DFT results

crystal, space group, method, result
YNiAl6, P4/mmm, DFT-r2SCAN, E above hull 50 meV atom⁻¹; cohesive energy 4.20 eV/atom; Fermi-level density of states 0.18 per eV per atom; unenhanced Sommerfeld coefficient γ 3.28 mJ/(mol K²); ρ 3.61 g/cm3
Mg6GaSn5, P2/m, DFT-r2SCAN, E above hull 119 meV atom⁻¹; cohesive energy 2.53 eV/atom; Fermi-level density of states 0.37 per eV per atom; unenhanced Sommerfeld coefficient γ 10.4 mJ/(mol K²); ρ 4.94 g/cm3; formation energy with SOC -0.078 eV/atom